Computed values

Within DFT (LDA), 2H-MoS<sub>2</sub> (No. 194) (pressurized to 2 GPa) (remark: doubtful: it includes the strain energy of another functional's geometry) is found to have an enthalpy relative to the octahedral (1T) structure of -275.4 meV/atom.